Task: estimate the PET-OMat-S (machine-learned potential) result for lanthanum yttriate (LaYO3) in Cm, #8.
Answer: unit cell volume 466.2 Å³, number of atoms in the cell 30 and volume per atom 15.54 Å³

Q: What does PET-OMAD-S (machine-learned potential) give for ZrSi2O6 in C222, #21?
A: The cell volume (18 atoms) is 308.2 Å³.

Q: What does r2SCAN meta-GGA give for PdPt4 in R-3m?
A: The conventional cell volume (hexagonal axes) is 456.9 Å³ and the number of formula units Z is 6.

Task: estimate the r2SCAN meta-GGA result for CdAg in Pm-3m.
Answer: volume of the unit cell 37.37 Å³ and number of formula units Z 1

Q: What does r2SCAN+rVV10 give for NdSBr in P21/c?
A: The unit cell volume is 336.4 Å³ and the number of formula units Z is 4.

Q: What does PET-OMat-S (machine-learned potential) give for Pt10HgPbSi2 in Pmmm, #47?
A: The unit cell volume (14 atoms) is 232.9 Å³.

Q: What does r2SCAN-L give for Li3BiO4 in I-42m, #121?
A: The volume of the unit cell (Z = 2) is 189.2 Å³ and the volume per atom is 11.82 Å³.

Q: What does MS1 give for In2Ga2AsSb3 in P-4m2?
A: The volume of the unit cell (8 atoms) is 243.9 Å³.

Q: What does r2SCAN+rVV10 give for Rh2CuZn3 in Cmmm, #65?
A: The volume of the unit cell (12 atoms) is 154.9 Å³.

Task: estimate the MACE-MPA-0 (machine-learned potential) result for Sc10Ge3Si3 in P-62m.
Answer: volume of the unit cell (16 atoms) 320.6 Å³

Task: estimate the r2SCAN meta-GGA result for rubidium tantalate (RbTaO3) in P4mm, #99.
Answer: unit cell volume (Z = 1) 81.15 Å³ and volume per atom 16.23 Å³

Q: What does r2SCAN+D3(BJ) give for ZrSnPtSe6 in P3m1, #156?
A: The volume of the conventional unit cell is 218.8 Å³ and the number of atoms in the cell is 9.